ScLuO3 (Pnma, #62) by r²SCAN → elastic constant (C44) 79.9 GPa, elastic constant (C55) 88.0 GPa, elastic constant (C66) 104 GPa